compound & symmetry & case & functional & result \\
\hline
KCaI3 (potassium calcium iodide) & Cmcm & - & vdW-DF-cx & heat of formation -1.61 eV/atom \\
HfO2: monoclinic HfO2 with 1 Cu, 1 F and 1 H added, and 1 O removed, in charge state +1, structure 50a4e9 & - & - & PBEsol & energy change from the start -1.76 eV \\
Sn4GeSeTe4 & R3m & (11-20) surface, 4.3 Å film & DFT (PBEsol) & computed band gap Eg 0.65 eV \\
thallium gold oxide (TlAuO2) & Cmcm & - & G0W0 with spin-orbit coupling & computed band gap Eg 2.26 eV \\